First-principles data

According to r²SCAN, ordered Sn0.5Si0.5O2 (P6_3) has a cell volume (12 atoms) of 230.0 Å³.
According to r²SCAN, Cs2TcI6 (Fm-3m) has a unit cell volume (36 atoms) of 1574 Å³.